First-principles data

compound & symmetry & method & remark & result \\
\hline
titanium niobium silicide (TiNbSi) & P4/nmm & PBEsol & - & V/N 16.1 Å³/atom \\
K$_{6}$HF$_{5}$ & C2/m & r²SCAN & - & electric field gradient (EFG) V$_{zz}$ at hydrogen nuclei 0.00 ×10²¹ V/m² \\
ε-InSe & P-6m2 & r2SCAN + spin-orbit coupling & The undoped crystal's own electrons and holes change the coefficient by 10 μV/K or more up to 10¹⁸ per cm³ at 900 K, and the second set's often at heavier doping and lower temperature too. Those values hang on the gap, and on giving electrons and holes the same relaxation time. r2SCAN usually makes a gap too narrow. HSE06 gives these bands a gap of 1.13 eV & S$_{a}$ (undoped, 600 K) -611 μV K⁻¹; S$_{a}$ (undoped, 900 K) -418 μV K⁻¹; undoped c-axis Seebeck coefficient at 600 K -18 μV K⁻¹ \\
Sn$_{3}$GeTe$_{4}$ & R3m & r2SCAN+rVV10 & - & formation energy per atom -0.21 eV/atom \\